First-principles data

ZrVCu2Sn4 (P4mm) was studied in r2SCAN, where its unit cell volume equals 151.1 Å³ and its number of formula units Z equals 1.
Within PBEsol, SrTi2Pt2 (I4/mmm) is found to have a cell volume V (Z = 2) of 204.2 Å³ and a volume per atom of 20.42 Å³.
Within BEEF-vdW, trigonal RhPtNiAl3 (P3m1) is found to have a cell volume (6 atoms) of 81.88 Å³.
CdMoTeO6 (P-421m) was studied in HSE06, where its volume of the conventional unit cell (18 atoms) equals 259.9 Å³.
tetragonal Zr2MgIn (I4/mmm) was studied in r2SCAN, where its cell volume (8 atoms) equals 174.6 Å³.
Cs3SbBr6 (Fm-3m) was studied in PBEsol, where its volume of the unit cell equals 1800 Å³, its number of atoms in the cell equals 40 and its volume per atom equals 44.99 Å³.
Within r2SCAN, orthorhombic Sr2Au2Ge3 (Cmcm) is found to have a volume of the unit cell of 644.5 Å³ and a number of atoms in the cell of 28.
Within LDA, orthorhombic HfGeO4 (Pmmm) is found to have a volume of the unit cell of 131.0 Å³, a number of atoms in the cell of 12 and a volume per atom of 10.92 Å³.
monoclinic PtTcF8 (C2) was studied in r2SCAN, where its conventional cell volume (Z = 2) equals 260.6 Å³.
monoclinic ordered In0.75Ga0.25N (P2/m) was studied in GFN1-xTB (tight binding), where its unit cell volume (16 atoms) equals 214.6 Å³.
Within r2SCAN, monoclinic Li2WO4 (P21/c) is found to have a conventional cell volume (28 atoms) of 292.0 Å³.
rhombohedral V15Si8O52(AsO4) (R3) was studied in r2SCAN, where its unit-cell volume (hexagonal axes) equals 3214 Å³ and its number of formula units Z equals 3.
hexagonal FeP3N6 (P-62c) was studied in r2SCAN+rVV10, where its volume of the conventional unit cell equals 232.8 Å³, its number of atoms in the cell equals 20 and its volume per atom equals 11.64 Å³.
Within PBEsol, rhombohedral YAlSe3 (R-3c) is found to have a cell volume V (hexagonal axes, Z = 6) of 668.4 Å³ and a volume per atom of 22.28 Å³.
Within PBEsol, tetragonal VTaO4 (P-4m2) is found to have a unit-cell volume of 58.96 Å³ and a number of atoms in the cell of 6.
Within r2SCAN, cubic Th6Pd16In7 (Fm-3m) is found to have a conventional cell volume (116 atoms) of 2336 Å³.